FeCo$_{2}$Ni$_{9}$ [#123], at 4 GPa | PBEsol | a-axis length: 3.449 Å | length of lattice vector c: 10.36 Å | crystal density: 9.462 g/cm^3 | nearest-neighbor distance averaged over all atoms: 2.434 Å | min. Co–1NN distance: 2.430 Å | maximum distance from Co to its first-shell neighbors: 2.442 Å
Mg$_{2}$CoSn [#194] | r2SCAN | net magnetic moment μ: 0.00 Bohr magnetons per atom
Rb$_{2}$EuCl$_{5}$ [#62] | r2SCAN+rVV10 | ΔE$_{hull}$: 0.0 meV atom⁻¹ | cohesive energy: 3.73 eV per atom | crystal density: 3.62 g/cm^3
C$_{14}$H$_{17}$N$_{5}$O [#2] | r2SCAN+rVV10 | ΔE$_{hull}$: 278 meV atom⁻¹ | cohesive energy: 4.72 eV per atom | crystal density: 1.40 g/cm^3
TaW3 [P2/m] | HSE06 (remark: doubtful: it includes the strain energy of another functional's geometry) | formation energy from the elements: -0.08 eV per atom
Ra$_{2}$Ru$_{7}$O$_{18}$ [#2], 99Ru Mössbauer spectrum | r2SCAN | mean IS (vs. metallic Ru): -0.11 mm/s
La4NiIn [C2/c] | r2SCAN | width of the hyperbolic frequency range: 0.00 eV | average interband dielectric loss factor ε″ over the 800–2500 nm band: 50
Si$_{13}$C [#44] | MACE-MPA-0 (machine-learned potential) | formation energy from the elements: 0.11 eV per atom
Sc3TaRu4 [I4/mmm], (116) surface | r2SCAN | surface formation energy: 2.46 J/m²
Ni$_{4}$AuGa [#12] | r2SCAN | formation energy from the elements: -0.08 eV per atom
AgScSe$_{2}$ [#164], point defect Mg$_{\mathrm{Sc}}$ | HSE06 | acceptor level (-/0) above E$_{v}$: 0.01 eV | acceptor level (-/0) below E$_{c}$: 1.51 eV
Rb$_{2}$Nb$_{2}$P$_{2}$S$_{11}$ [#11] | r2SCAN+rVV10 | E(VB) − E(VB−1): 0.00 eV
Pd$_{3}$InAs [#1], neutral point defect V$_{\mathrm{Pd}}$ (site 6 of 6), 30-atom cell | PBEsol | average outward displacement of the defect's nearest neighbors: -0.025 Å | largest displacement of a host atom: 0.220 Å
SrY$_{3}$Fe$_{4}$O$_{12}$ [#6] | r2SCAN+U | formation energy from the elements: -2.69 eV per atom
Nb2CP [P63/mmc] | r2SCAN | ħω_p,a: 5.0 eV | ω$_{p}$ (E ∥ c): 5.4 eV
KLi2As [Pmmn] | r2SCAN+SOC | intrinsic Seebeck coefficient at 600 K: -342 μV/K | intrinsic Seebeck coefficient at 900 K: -262 μV/K